DFT results

When LiCu3HfS4 (space group P-43m) is calculated with r2SCAN meta-GGA, the E_coh (SOC) is 4.39 eV atom⁻¹.
We ran r2SCAN+rVV10 on platinum(II) sulfate (space group Cc, monoclinic) and found that its E_coh (SOC) is 4.30 eV atom⁻¹.
When Lu3TaO7 (space group C2221) is calculated with r2SCAN meta-GGA, the E_coh (SOC) is 7.29 eV atom⁻¹.
We ran r2SCAN meta-GGA on KMnIrO6 (space group P312, trigonal) and found that its E_coh (SOC) is 4.37 eV atom⁻¹.
When tungsten trioxide (space group P6_3cm, hexagonal) is calculated with r2SCAN meta-GGA, the E_coh (SOC) is 6.32 eV atom⁻¹. As measured, WO3 (P21/c) has a cohesive energy of 2439.8 kJ/mol (atomisation enthalpy at 298 K).
When Mg2ScTaN4 (space group P2/m, monoclinic) is calculated with r2SCAN meta-GGA, the E_coh (SOC) is 5.77 eV atom⁻¹.
We ran r2SCAN+rVV10 on Rb2CuIrCl6 (space group P-3m1, trigonal) and found that its E_coh (SOC) is 3.41 eV atom⁻¹.
When Ca2ScOsO6 (space group P21/c) is calculated with r2SCAN meta-GGA, the E_coh (SOC) is 6.09 eV atom⁻¹.
We ran r2SCAN+rVV10 on Li2Hf(BO3)2 (space group P-3) and found that its E_coh (SOC) is 6.42 eV atom⁻¹.
When TaO2(OH) (space group P1) is calculated with r2SCAN meta-GGA, the E_coh (SOC) is 6.13 eV atom⁻¹.
We ran r2SCAN meta-GGA on TiTa14W (space group Cmmm, orthorhombic) and found that its E_coh (SOC) is 7.34 eV atom⁻¹.
We ran r2SCAN meta-GGA on yttrium oxytungstate (space group P2/c, monoclinic) and found that its E_coh (SOC) is 6.96 eV atom⁻¹.
When Li2LaIrH8 (space group P-3, trigonal) is calculated with r2SCAN meta-GGA, the E_coh (SOC) is 3.25 eV atom⁻¹.
When tantalum oxytrifluoride (space group P4_2/mnm, tetragonal) is calculated with r2SCAN+rVV10, the E_coh (SOC) is 6.05 eV atom⁻¹.